Simulation summary

Formula, Space group, Theory, E_f [eV per atom]
Ga3Y, No. 221, r2SCAN+rVV10, -0.6